First-principles data

Within r²SCAN+rVV10, Pt(111)/HfGeO4(001) (remark: this method failed a lab check: a work of adhesion's change between two substrates) is found to have an interfacial cleavage energy of 1.14 J/m2, a work of adhesion (limited to the metal's work of cohesion) of 1.14 J/m2 and a Young's contact angle of 117 degrees.
Within r2SCAN meta-GGA, Cu4Pt7Ti3 [Cmmm] is found to have a net magnetic moment μ of 0.00 μB per atom.